- Au3SrSi2 (C2/m): DFT (r2SCAN) unscreened free-electron (Drude) plasma energy 4.22 eV, lowest of the three principal unscreened plasma energies 2.88 eV, lowest plasmon energy ħω_pl 13.69 eV, −ε1/ε2 at 633 nm 0.36, solar absorptance at zero transmittance 40 %, T_vis of a 10 nm film 33 %
- SnInLi2 (Pmmn): DFT (r2SCAN) unscreened free-electron (Drude) plasma energy 5.92 eV, lowest of the three principal unscreened plasma energies 4.58 eV, lowest plasmon energy ħω_pl 12.07 eV, −ε1/ε2 at 633 nm 0.60, solar absorptance at zero transmittance 29 %, T_vis of a 10 nm film 21 %